Calculated properties

compound; symmetry; method; remark; result
potassium monophosphide; P212121; r2SCAN+rVV10; -; "vibrational free energy (50 K) 32 meV/atom; vibrational free energy (100 K) 28 meV/atom; vibrational free energy (200 K) 8 meV/atom; vibrational free energy (298 K) -23 meV/atom; vibrational free energy (600 K) -159 meV/atom; vibrational free energy (1000 K) -399 meV/atom"
Co–BeTe(110) interface; -; r2SCAN with HSE06 band edges; "this method failed a lab check: a barrier's change between two contacts on one III–V crystal; this method failed a lab check: a barrier's change between two nitrides or other such compounds on Si or Ge"; "electron barrier 1.61 eV; hole barrier 0.80 eV"